DFT results

formula; symmetry; method; result
TiTaMoRu; F-43m; r2SCAN; "shear modulus of elasticity 96.9 GPa; Young's modulus 255 GPa; Poisson's coefficient ν 0.32; ρ 11.4 g cm⁻³; bulk modulus 232 GPa; universal anisotropy index (5G_V/GR + KV/KR − 6) 0.34"
Fe3Ge; Pm-3m; r2SCAN; "shear modulus of elasticity 74 GPa; Young's modulus 194 GPa"
antiperovskite Pr3InN; Pm-3m; r2SCAN+rVV10; "shear modulus of elasticity 55.6 GPa; Young's modulus 136 GPa; Poisson's coefficient ν 0.22; ρ 7.07 g cm⁻³; bulk modulus 80.4 GPa; universal anisotropy index (5G_V/GR + KV/KR − 6) 0.07"
stannite-type Cu₂FeSnSe₄; -; r2SCAN; "shear modulus of elasticity 24 GPa; Young's modulus 65 GPa"
BaNdMn2O6; P4/mmm; r2SCAN+U; "shear modulus of elasticity 106 GPa; Young's modulus 266 GPa; Poisson's coefficient ν 0.25; ρ 6.86 g cm⁻³; bulk modulus 178 GPa; universal anisotropy index (5G_V/GR + KV/KR − 6) 0.08"
MgZnPdF₆; P-31c; r2SCAN; "shear modulus of elasticity 37.3 GPa; Young's modulus 99.3 GPa; Poisson's coefficient ν 0.33; ρ 4.77 g cm⁻³; bulk modulus 94.7 GPa; universal anisotropy index (5G_V/GR + KV/KR − 6) 0.90"
AuBe₅; F-43m; r2SCAN; "shear modulus of elasticity 131 GPa; Young's modulus 302 GPa; Poisson's coefficient ν 0.15; ρ 7.09 g cm⁻³; bulk modulus 145 GPa; universal anisotropy index (5G_V/GR + KV/KR − 6) 0.02"
Ca₃Bi₄Cr₂O₁₉; R-3; r2SCAN+rVV10; "shear modulus of elasticity 25 GPa; Young's modulus 65 GPa"
Zr3Fe8Ga; R3m; r2SCAN; "shear modulus of elasticity 73.3 GPa; Young's modulus 187 GPa; Poisson's coefficient ν 0.28; ρ 7.63 g cm⁻³; bulk modulus 141 GPa; universal anisotropy index (5G_V/GR + KV/KR − 6) 0.22"
C₂H₆TeI₂; C2/c; r2SCAN+rVV10; "shear modulus of elasticity 3.6 GPa; Young's modulus 9.5 GPa; Poisson's coefficient ν 0.33; ρ 3.42 g cm⁻³; bulk modulus 8.8 GPa; universal anisotropy index (5G_V/GR + KV/KR − 6) 6.1"
Sr5N3; C2/m; r2SCAN+rVV10; "shear modulus of elasticity 23 GPa; Young's modulus 56 GPa"
Ta5Fe; C2/m; r2SCAN; "shear modulus of elasticity 63.9 GPa; Young's modulus 173 GPa; Poisson's coefficient ν 0.35; ρ 15.8 g cm⁻³; bulk modulus 193 GPa; universal anisotropy index (5G_V/GR + KV/KR − 6) 0.08"
BaCaMn2O5; P4/mmm; r2SCAN+U; "shear modulus of elasticity 88.2 GPa; Young's modulus 218 GPa; Poisson's coefficient ν 0.24; ρ 5.44 g cm⁻³; bulk modulus 130 GPa; universal anisotropy index (5G_V/GR + KV/KR − 6) 0.65"
Mg₂CoRuP₂; Ibam; r2SCAN; "shear modulus of elasticity 69.5 GPa; Young's modulus 177 GPa; Poisson's coefficient ν 0.27; ρ 5.08 g cm⁻³; bulk modulus 128 GPa; universal anisotropy index (5G_V/GR + KV/KR − 6) 0.13"
AgFePtO₄; P2/m; r2SCAN+U; "shear modulus of elasticity 25 GPa; Young's modulus 69 GPa"
Sc2BiTe; P63/mmc; r2SCAN; "shear modulus of elasticity 38 GPa; Young's modulus 96 GPa"
Zr₄Rh₇Sn₆; Im-3m; r2SCAN; "shear modulus of elasticity 80.2 GPa; Young's modulus 206 GPa; Poisson's coefficient ν 0.29; ρ 9.59 g cm⁻³; bulk modulus 162 GPa; universal anisotropy index (5G_V/GR + KV/KR − 6) 0.06"
Ti₅Mn₈; Cm; r2SCAN; "shear modulus of elasticity 71 GPa; Young's modulus 160 GPa"
DyNi₄B; P6/mmm; r2SCAN; "shear modulus of elasticity 84.9 GPa; Young's modulus 220 GPa; Poisson's coefficient ν 0.29; ρ 9.36 g cm⁻³; bulk modulus 177 GPa; universal anisotropy index (5G_V/GR + KV/KR − 6) 0.05"
TaPtTe5; Cmcm; r2SCAN+rVV10; "shear modulus of elasticity 18.7 GPa; Young's modulus 48.1 GPa; Poisson's coefficient ν 0.28; ρ 8.52 g cm⁻³; bulk modulus 29.3 GPa; universal anisotropy index (5G_V/GR + KV/KR − 6) 6.7"
ZrSiSe; I4/mmm; r2SCAN+rVV10; "shear modulus of elasticity 53 GPa; Young's modulus 123 GPa"
VFeB; P-62m; r2SCAN; "shear modulus of elasticity 187 GPa; Young's modulus 448 GPa; Poisson's coefficient ν 0.20; ρ 6.86 g cm⁻³; bulk modulus 249 GPa; universal anisotropy index (5G_V/GR + KV/KR − 6) 0.24"
HfTaMn; Imma; r2SCAN; "shear modulus of elasticity 63.5 GPa; Young's modulus 164 GPa; Poisson's coefficient ν 0.29; ρ 13.2 g cm⁻³; bulk modulus 128 GPa; universal anisotropy index (5G_V/GR + KV/KR − 6) 0.61"
Pb₄Bi₃; R-3; r2SCAN+rVV10; "shear modulus of elasticity 8 GPa; Young's modulus 22 GPa"